First-principles data

We ran DFT-LDA on rhombohedral Ru₂PtNiAl₄ (R3̄m) and found that its volume of the conventional unit cell (hexagonal axes) is 305.9 Å³ and its number of formula units Z is 3.

When tetragonal BaAg₂SiSe₄ (I4̄2m) is calculated with HISS, the volume of the conventional unit cell (Z = 2) is 421.0 Å³.

When tetragonal Cu₂NF (P4̄m2) is calculated with PBE+D3(BJ), the volume of the conventional unit cell (4 atoms) is 47.02 Å³.

We ran r2SCAN+D3(BJ)-ATM on tetragonal Ti₃GeO₈ (P4̄m2) and found that its volume of the conventional unit cell (12 atoms) is 133.8 Å³.